DFT results

Q: What does r2SCAN give for Rb2GdF5 [Pnma]?
A: The energy above the hull (EAH) is 0.0 meV atom⁻¹, the cohesive energy per atom is 4.94 eV atom⁻¹ and the crystallographic density D_x is 4.84 g/cm3.

Task: estimate the r2SCAN result for Fe2RuPt9 [P4/mmm].
Answer: magnetic moment per atom 0.00 Bohr magnetons per atom

Q: What does r2SCAN shifted to the HSE06 gap give for Ba2SrReO6 [R-3]?
A: The direct-transition absorption onset at α = 10 × 10⁴ cm⁻¹ is 1.41 eV and the ideal solar conversion efficiency of a 0.5 micron thick PV cell without phonon-assisted absorption is 19.1 %.

Task: estimate the r2SCAN result for Ba2Ni2Zn [Immm].
Answer: ε_2 at 3 eV excluding the intraband (Drude) term 11 and ε_2 at 5 eV excluding the intraband (Drude) term 3.9

Q: What does r2SCAN + SOC give for holes in NbSiAs [P4/nmm] (remark: The undoped crystal's own electrons and holes change the coefficient by 10 μV/K or more up to 10²¹ per cm³ at 300 K, up to 10²¹ at 600 K and up to 10²¹ at 900 K, and the second set's often at heavier doping and lower temperature too. Those values, of which some even have their sign reversed, hang on the overlap, and on giving electrons and holes the same relaxation time. r2SCAN can close a real gap. HSE06 gives these bands no gap)?
A: The Seebeck coefficient at 900 K and a carrier concentration of 1e+18 cm⁻³ is -10 uV/K, the Seebeck coefficient at 900 K and a carrier concentration of 1e+19 cm⁻³ is -10 uV/K, the Seebeck coefficient at 900 K and a carrier concentration of 1e+20 cm⁻³ is -8 uV/K and the Seebeck coefficient at 900 K and a carrier concentration of 1e+21 cm⁻³ is 13 uV/K.

Task: estimate the r2SCAN with HSE06 band edges result for Li vacancy in Li2CaGeO4 [I-42m] (remark: further charges may be stable).
Answer: zero-phonon energy for electron capture at a centre of charge 0 4.66 eV, relaxation energy E_rel (electron capture, initial charge 0) 1.28 eV, average phonon energy ⟨ħω⟩ for electron trapping at a defect of charge 0 57 meV, lower limit on the Huang–Rhys factor for electron capture by a center of charge 0 22.7, classical electron capture barrier for charge state 0 2.21 eV and peak emission energy E_em for electron capture at charge 0 (if radiative) 3.37 eV

Q: What does HSE06 give for BaIrPbO6 [P312]?
A: The magnetic moment per atom is 0.33 Bohr magnetons per atom.

Q: What does r2SCAN give for spinel CuRh2S4 [Fd-3m]?
A: The average volume of copper atoms by Bader partitioning is 13.8 Å^3, the average volume of rhodium atoms by Bader partitioning is 13.6 Å^3 and the average volume of sulfur atoms by Bader partitioning is 19.2 Å^3.